{"formula": "La₅Al", "sg": "Cmmm", "xc": "PET-OMat-S (machine-learned potential)", "E_f [eV atom⁻¹]": -0.1}
{"formula": "ScPSe₂S₂", "sg": "P1̄", "xc": "r2SCAN+rVV10", "E_f [eV atom⁻¹]": -1.0}
{"formula": "LaNi4Zn2", "sg": "I4/mmm", "xc": "r2SCAN meta-GGA", "E_f [eV atom⁻¹]": -0.2}
{"formula": "Sr₂(BO₃)Br", "sg": "P3̄m1", "xc": "r2SCAN meta-GGA", "E_f [eV atom⁻¹]": -3.0}
{"formula": "SrMgZn₂H₄F₄", "sg": "Cmmm", "xc": "GGA-PBEsol", "E_f [eV atom⁻¹]": -1.5}
{"formula": "Li₂Ca₂NdYF₁₂", "sg": "P3", "xc": "r2SCAN0", "E_f [eV atom⁻¹]": -4.2}
{"formula": "inverse spinel Fe₂TiO₄", "sg": "Imma", "experiment": "Fe2TiO4 (ulvöspinel, Fd-3m): formation enthalpy -1493.8 kJ/mol (298.15 K)", "xc": "vdW-DF3-opt2", "E_f [eV atom⁻¹]": -2.0}
{"formula": "La₃TaO₇", "sg": "C222₁", "xc": "r2SCAN meta-GGA", "E_f [eV atom⁻¹]": -3.6}
{"formula": "MgO", "experiment": "formation enthalpy -601.24 kJ/mol (periclase, 298.15 K)", "xc": "optB88-vdW", "E_f [eV atom⁻¹]": -3.0}
{"formula": "NaLiHfF₆", "sg": "P312", "xc": "PET-MAD-S 1.6 (machine-learned potential)", "E_f [eV atom⁻¹]": -3.7}
{"formula": "HoMn₂", "sg": "P6₃/mmc", "xc": "r2SCAN meta-GGA", "E_f [eV atom⁻¹]": -0.1}
{"formula": "YHfF₇", "sg": "P2₁", "xc": "r2SCAN meta-GGA", "E_f [eV atom⁻¹]": -4.2}
{"formula": "Ge₂Bi₂Se₅", "sg": "P3̄m1", "case": "2D sheet, 1L", "xc": "r2SCAN+rVV10", "E_f [eV atom⁻¹]": -0.3}
{"formula": "LaCeCu₂Si₂", "sg": "P6̄m2", "case": "SL with (m, n) = (2, 2)", "xc": "GGA-PBEsol", "E_f [eV atom⁻¹]": -0.6}
{"formula": "KYbW2O8", "sg": "C2/c", "xc": "GGA-PBE", "E_f [eV atom⁻¹]": -2.4}
{"formula": "Sc₂BiTe", "sg": "R3̄m", "xc": "r2SCAN+rVV10", "E_f [eV atom⁻¹]": -1.1}
{"formula": "In₂AlGa₃As₄P₂", "sg": "Cm", "xc": "r2SCAN meta-GGA", "E_f [eV atom⁻¹]": -0.4}
{"formula": "MnScSb₂", "sg": "P3̄m1", "xc": "AM05", "remark": "doubtful: it includes the strain energy of another functional's geometry", "E_f [eV atom⁻¹]": -0.4}
{"formula": "3R β-CuSCN", "sg": "R3m", "xc": "r2SCAN meta-GGA", "E_f [eV atom⁻¹]": 0.1}
{"formula": "KCo₂SbCl₈", "sg": "R3̄", "xc": "r2SCAN+U+rVV10", "E_f [eV atom⁻¹]": -1.2}
{"formula": "Hf3TeCl7", "sg": "Cm", "xc": "r2SCAN+rVV10", "E_f [eV atom⁻¹]": -1.9}
{"formula": "NaNd4N2I7", "sg": "Pna21", "xc": "r2SCAN+rVV10", "E_f [eV atom⁻¹]": -1.7}
{"formula": "CaB₁₂Cl₁₂", "sg": "C2/c", "xc": "r2SCAN+rVV10", "E_f [eV atom⁻¹]": -1.0}
{"formula": "DyCuS₂", "sg": "Pnma", "xc": "r2SCAN meta-GGA", "E_f [eV atom⁻¹]": -1.6}
{"formula": "Cu₂CdGeTe₄", "sg": "I4̄2m", "xc": "SOGGA", "E_f [eV atom⁻¹]": -0.1}
{"formula": "Ca2AuC", "sg": "Cmcm", "xc": "PET-MAD-S 1.6 (machine-learned potential)", "E_f [eV atom⁻¹]": 0.0}
{"formula": "In₂Ga₃As₅", "sg": "Imm2", "xc": "LAK", "E_f [eV atom⁻¹]": -0.5}
{"formula": "BaSrPd2As4", "sg": "Amm2", "xc": "r2SCAN meta-GGA", "E_f [eV atom⁻¹]": -0.9}
{"formula": "Co₂Ga₂Al", "sg": "P3̄m1", "xc": "r2SCAN meta-GGA", "E_f [eV atom⁻¹]": -0.2}
{"formula": "TaAg₂In", "sg": "F4̄3m", "xc": "GGA-PBEsol", "E_f [eV atom⁻¹]": 0.4}
{"formula": "Ca₃YTe₄", "sg": "Cmmm", "xc": "r2SCAN+rVV10", "E_f [eV atom⁻¹]": -1.8}
{"formula": "NaLiCrCl₆", "sg": "P312", "xc": "r2SCAN+U", "E_f [eV atom⁻¹]": -1.5}